DFT results

PRhSb in P21/c, #14
functional: HSE
calculated lowest direct bandgap: 0.84 eV
calculated band gap with SOC: 0.71 eV
calculated lowest direct energy gap with spin–orbit effects: 0.76 eV

strontium dysprosium sulfide (SrDy2S4) in Pnma, #62
functional: HSE
remark: 4f levels left out
calculated lowest direct bandgap: 2.69 eV

C13H13NO3S in P-1, #2
functional: HSE
calculated lowest direct bandgap: 4.79 eV
calculated band gap with SOC: 4.77 eV

Ca3N7P3 in P2/c, #13
functional: HSE
calculated lowest direct bandgap: 4.77 eV
calculated band gap with SOC: 4.60 eV

NaNb3O8 (sodium triniobate) in Ia-3, #206
functional: HSE
calculated lowest direct bandgap: 3.96 eV
calculated band gap with SOC: 3.83 eV
crystal density: 5.58 g/cm3
signed distance to the hull of all other phases (positive above): 220 meV per atom

Br2OTa in C2/m, #12
functional: HSE
calculated lowest direct bandgap: 1.99 eV
calculated band gap with SOC: 1.76 eV
calculated lowest direct energy gap with spin–orbit effects: 1.97 eV

Na2ZnPH in P21/m
functional: HSE
calculated lowest direct bandgap: 2.52 eV
calculated band gap with SOC: 2.23 eV

Cs2Ag2PuSe4 in C2/m
functional: HSE
calculated lowest direct bandgap: 0.97 eV

Zn3InAlO6 in R3m
functional: HSE
calculated lowest direct bandgap: 3.11 eV
calculated band gap with SOC: 3.09 eV

cesium thallium lead chloride (Cs3Tl3PbCl8) in R-3m, #166
functional: r²SCAN+rVV10
calculated lowest direct bandgap: 3.82 eV
calculated band gap with SOC: 3.51 eV

calcium indium gallium oxide (CaInGaO4) in Cmcm, #63
functional: HSE
calculated lowest direct bandgap: 3.12 eV
calculated band gap with SOC: 3.12 eV

α-PbO2-type manganese difluoride
functional: HSE
calculated lowest direct bandgap: 5.02 eV
crystal density: 3.94 g/cm3
signed distance to the hull of all other phases (positive above): -232 meV per atom
measured: density 3.99 g/cm³ (orthorhombic high-pressure phase (II), X-ray density, X-ray diffraction); MnF2 (rutile, P42/mnm): band gap 9.0 eV